Calculations on In2NbS2 [R3m] with r2SCAN yield a volume of the conventional unit cell (hexagonal axes, Z = 3) of 333.4 Å³ and a volume per atom of 22.23 Å³.
With r2SCAN, we obtain for BiWSbO6 [Pca21] a volume of the conventional unit cell (36 atoms) of 500.0 Å³.
With rev-vdW-DF2, we obtain for LaYRh6Ga4 [P6/mmm] a volume of the conventional unit cell (12 atoms) of 209.7 Å³ and a volume per atom of 17.47 Å³.
Calculations on AlB2-type vanadium diboride [P6/mmm] with r2SCAN yield a volume of the conventional unit cell of 23.26 Å³ and a number of atoms in the cell of 3.
With HSE06, we obtain for K2CaPdF6 [R-3] a volume of the conventional unit cell (hexagonal axes) of 489.6 Å³ and a number of formula units Z of 3.
Calculations on Ta3V3C [P4/mmm] with r2SCAN yield a volume of the conventional unit cell of 100.9 Å³ and a number of formula units Z of 1.
With LDA, we obtain for Fe2Pd3Au [P4/mmm] a volume of the conventional unit cell (6 atoms) of 81.90 Å³ and a volume per atom of 13.65 Å³.
With r2SCAN+U, we obtain for TiW2O6 [P21/c] a volume of the conventional unit cell of 202.9 Å³ and a number of formula units Z of 2.
With r2SCAN, we obtain for MnP-type WP [Pnma] a volume of the conventional unit cell of 116.3 Å³, a number of atoms in the cell of 8 and a volume per atom of 14.54 Å³.
Calculations on CsCl-type RhIn [Pm-3m] with HSE06 yield a volume of the conventional unit cell (2 atoms) of 32.70 Å³.
Calculations on SiTe (silicon monotelluride) [P-3m1] with rVV10 yield a volume of the conventional unit cell (Z = 6) of 321.6 Å³ and a volume per atom of 26.80 Å³.
Calculations on Mo2Se3Te [P3m1] with SevenNet-0+D3(BJ) (machine-learned potential) yield a volume of the conventional unit cell (6 atoms) of 127.3 Å³.
With r2SCAN, we obtain for CaRuO4 [Pbcn] a volume of the conventional unit cell of 315.6 Å³ and a number of atoms in the cell of 24.
With r2SCAN, we obtain for NiPtZnAl [P4mm] a volume of the conventional unit cell (4 atoms) of 51.84 Å³ and a volume per atom of 12.96 Å³.
Calculations on Ag2CdSiS4 [I-42m] with HSE06 yield a volume of the conventional unit cell of 360.1 Å³, a number of atoms in the cell of 16 and a volume per atom of 22.51 Å³.
With r2SCAN, we obtain for Au4Cu3In [I4/mmm] a volume of the conventional unit cell (Z = 2) of 252.1 Å³.